formula; symmetry; method; remark; result
La-Rh-Ga compound LaRhGa₃; I4mm, #107; PET-OMAD-S (machine-learned potential); -; "conventional cell volume 191.9 Å³; number of formula units Z 2"
Ba3ZrTi2O9; Pmm2; rigid-ion Morse (force field); doubtful; "unit cell volume (Z = 1) 203.0 Å³; volume per atom 13.53 Å³"
Se3 Te2 Zn5; Imm2, #44; PBE; -; "cell volume V 522.9 Å³; number of atoms in the cell 20"
Cl2 La1 Se2; C2/m, #12; r2SCAN+D3(BJ); -; volume of the conventional unit cell (20 atoms) 597.4 Å³
rubidium potassium lutetium bromide RbK₂LuBr₆; R3, #146; optB88-vdW; -; unit cell volume (hexagonal axes, Z = 3) 1141 Å³
Ce2 N5 P1 Sr1; I4/mcm, #140; r²SCAN; -; "unit cell volume 481.7 Å³; number of formula units Z 4; volume per atom 13.38 Å³"
titanium niobium oxide TiNbO₄; Cmmm, #65; MACE-MPA-0 (machine-learned potential); -; cell volume (Z = 2) 138.3 Å³
Nb-Fe-Ru compound Nb₆FeRu; Pm3̄, #200; r²SCAN; -; "unit-cell volume 132.4 Å³; number of atoms in the cell 8"
C34H42Si4; P-1; r2SCAN+rVV10; -; "cell volume 824.0 Å³; number of formula units Z 1"
calcium zinc tantalum oxide Ca₇ZnTa₃₂O₈₈; C2, #5; r²SCAN; -; "unit cell volume 3295 Å³; number of atoms in the cell 256"
CoSn; Pm-3m; PBEsol; -; "volume of the conventional unit cell 29.90 Å³; number of atoms in the cell 2; volume per atom 14.95 Å³"
Sr-Ag-Y compound SrAg₂Y; Fm3̄m, #225; TPSS; -; "volume of the unit cell 416.5 Å³; number of atoms in the cell 16"
As6 Hg7 Mo1 O1 P6; P1, #1; r2SCAN+rVV10; -; "conventional cell volume (Z = 1) 493.5 Å³; volume per atom 23.50 Å³"
C2 Ge1 Pb1 Re6; P4/mmm, #123; PET-OMat-S (machine-learned potential); -; "conventional cell volume (Z = 1) 143.0 Å³; volume per atom 14.30 Å³"
lanthanum yttrium oxide La₃YO₆; R3̄, #148; PBE0; -; "cell volume V (hexagonal axes) 1043 Å³; number of formula units Z 6; volume per atom 17.38 Å³"
KTlV2O6; C2/c; r²SCAN; -; "unit-cell volume 699.6 Å³; number of atoms in the cell 40"
barium iron bismuth oxide Ba₃FeBi₂O₉; P3̄m1, #164; HISS; -; unit cell volume (15 atoms) 217.9 Å³
Cs1 Ge9 Ni27 Te18; P6̄m2, #187; r2SCAN+rVV10; -; "unit-cell volume 1256 Å³; number of atoms in the cell 55"
lead indium niobium oxide Pb₂InNbO₆; R3, #146; r²SCAN; -; "cell volume V (hexagonal axes) 417.6 Å³; number of atoms in the cell 30; volume per atom 13.92 Å³"
polar orthorhombic ZrO₂; -; PBE; -; "unit cell volume 138.1 Å³; number of formula units Z 4"
C2 Nb1 Si1; P6₃mc, #186; PBE; -; "conventional cell volume 99.16 Å³; number of atoms in the cell 8; volume per atom 12.39 Å³"
Mg-Bi compound Mg₃Bi₂; C2/m, #12; PBEsol; -; "unit cell volume 275.3 Å³; number of atoms in the cell 10"
aluminum indium antimonide AlIn₃Sb₄; P4̄3m, #215; PBE; -; "cell volume 278.6 Å³; number of formula units Z 1"
Y-Zr-Ga compound YZr₂Ga; Cmcm, #63; PBEsol; -; "unit-cell volume 363.0 Å³; number of atoms in the cell 16"
Au-Cu compound AuCu₅; P6̄2m, #189; HISS+SOC; -; "cell volume 77.86 Å³; number of formula units Z 1"
Ag-La-Hg-Sn compound Ag₂La₄HgSn; Pmmm, #47; HSE06; -; "volume of the conventional unit cell 234.7 Å³; number of atoms in the cell 8; volume per atom 29.34 Å³"
HfNbN2; P4/mmm; LDA; -; "volume of the unit cell 42.93 Å³; number of formula units Z 1"
gallium aluminum antimonide GaAlSb₂; P2₁/m, #11; PBEsol; -; unit cell volume (8 atoms) 233.8 Å³
Sn2Zr2O; P4/mmm; PBEsol; -; "unit cell volume 96.84 Å³; number of formula units Z 1"
cesium thallium chloride CsTlCl₃; Pm3̄m, #221; PBE+D3(BJ); -; "conventional cell volume 168.3 Å³; number of atoms in the cell 5"
La-Y-Sc compound La₁₂Y₆Sc; R3̄, #148; r²SCAN; -; "conventional cell volume (hexagonal axes) 2032 Å³; number of formula units Z 3"
CaCrF6; R-3; HSE06; doubtful: it relaxed to a cell whose proportions differ from the given one's by over 8%; "volume of the unit cell (hexagonal axes) 394.3 Å³; number of formula units Z 3"